Computed values

DFT-PBE run on monoclinic ordered Ge₀.₇₅Si₀.₂₅O₂ (space group #10) finished: average nearest-neighbor distance around Ge (CN = 6) = 1.907 Å